At the rev-vdW-DF2 level, Ta3C in Immm shows a net spin moment of 0.0 μB per atom.